We ran r²SCAN+rVV10 on BaCaInN (space group Cmcm, No. 63) and found that its volume is 26.5 Å³/atom. We ran r²SCAN+rVV10 with HSE06 band edges on the monoclinic CuAl(001)/tetragonal InGaAs2(100) [zincblende (110)] interface (remark: this method failed a lab check: a barrier's change between two metals on one substrate) and found that its electron barrier is 0.00 eV and its hole barrier is 0.56 eV. We ran r²SCAN with HSE06 band edges on the crystalline Mo3Cd/a-ZrO2 interface, with 2 O/nm² at the interface (remark: a learned potential made the glass; doubtful) and found that its hole barrier is 3.826 eV. When ScAsS3 (space group Pnma, No. 62) is calculated with r²SCAN+rVV10, the elastic constant (C44) is 17.9 GPa, the elastic constant (C55) is 16.0 GPa and the elastic constant (C66) is 38.5 GPa. We ran optB88-vdW on Nb5Cr (space group Cmmm, No. 65) and found that its volume is 17.0 Å³/atom. We ran PBEsol+DMFT on CrAsTe(001) surface (space group P213, No. 198) (t_film = 12.5 Å) and found that its largest lasting moment of a d shell in the paramagnet is 3.472 μB and its largest instantaneous moment of a d shell is 3.675 μB. We ran r²SCAN on Sr2Ca5Sn3N2 (space group Cmmm, No. 65) and found that its volume is 25.6 Å³/atom. When Ni2RhCu2 (space group C2/m) is calculated with r²SCAN, the states at the Fermi level per eV per atom of its element (Ni 3d) is 1.25, the states at the Fermi level per eV per atom of its element (Rh 4d) is 1.30 and the states at the Fermi level per eV per atom of its element (Cu 3d) is 0.27. We ran r²SCAN+rVV10 on Nb2PTe2 (space group R-3m, No. 166) and found that its electrons per atom (filled shells, Nb 4d) is 4.4, its band centre from the Fermi level (filled shells, Nb 4d) is -3.38 eV, its electrons per atom (filled shells, P 3p) is 3.5, its band centre from the Fermi level (filled shells, P 3p) is -5.14 eV, its electrons per atom (filled shells, Te 5s) is 1.8 and its band centre from the Fermi level (filled shells, Te 5s) is -11.53 eV. We ran r²SCAN on Cu6As (space group R-3m, No. 166) and found that its energy of formation is 0.06 eV/atom. We ran r²SCAN+rVV10 with dielectric-dependent hybrid r²SCAN band edges on F-43m SiGe(110) on I-42d MgGeP2(110) (remark: not checked against measurements) and found that its valence offset (film less substrate) is 1.32 eV. We ran r²SCAN on NbMnAs (space group Pnma, No. 62) and found that its field gradient Vzz (Nb) is -2.76 ×10²¹ V/m², its field gradient's asymmetry (Nb) is 0.04, its quadrupole coupling size (Nb) is 21.3 MHz, its highest NQR line (Nb) is 3.56 MHz, its field gradient Vzz (Mn) is 2.73 ×10²¹ V/m² and its field gradient's asymmetry (Mn) is 0.63. When KSrMnCl6 (space group C2/c, No. 15) is calculated with r²SCAN+U+rVV10, the effective density of valence states at 300 K is 9.6e+20 per cm³, the distance to the next valence band of its spin is 0.00 eV and the distance to the valence top of the other spin is 0.43 eV. We ran r²SCAN on MnPd4Ag (space group C2/m, No. 12) and found that its largest spin moment within a sphere is 4.25 μB. We ran r²SCAN on MgPtPdAl (space group F-43m) and found that its volume is 14.8 Å³/atom. When Sc3Hf3FeTe2 (space group Amm2, No. 38) is calculated with r²SCAN, the sizes of spin moments (with spin-orbit coupling, Fe) is 1.54 μB and the net spin moment (with spin-orbit coupling) is 1.34 μB per formula unit. When WHfMo2S8 (space group P-6m2, No. 187) is calculated with HSE06+D3(BJ), the lowest optical phonon at the zone centre (negative if imaginary) is 20.19 cm⁻¹. We ran vdW-DF-C09 on Hf4CrAlN2 (space group P-6m2, No. 187) (remark: doubtful) and found that its density of states within about 0.2 eV of the Fermi level is 1.036 states/eV per atom. We ran HSE on Ba5SnS6 (space group C2/m, No. 12) and found that its volume is 31.5 Å³/atom. When Eu3Y(PO4)4 (space group Cm, No. 8) is calculated with r²SCAN, the energy above hull is 5 meV/atom, the cohesive energy is 5.95 eV/atom and the density is 5.12 g/cm³. We ran r²SCAN on Li2PbGeSe4 (space group I-42m, No. 121) and found that its distance to the next valence band is 0.23 eV. We ran r²SCAN on Ca2BeP2 (space group Cmc21, No. 36) and found that its electron density of states mass is 1.4 m_e, its effective density of conduction states at 300 K is 4.4e+19 per cm³, its distance to the next conduction band is 1.17 eV, its hole mass is 0.39 m_e, its hole density of states mass is 0.52 m_e and its effective density of valence states at 300 K is 9.5e+18 per cm³. When SrFeSn(PO4)3 (space group R-3, No. 148) is calculated with r²SCAN+U, the log moment slope with log volume is -0.02 and the hydrostatic bulk modulus is 43.1 GPa. We ran r²SCAN on LiAc2NpS6 (space group P21/c) and found that its energy of formation is -2.05 eV/atom.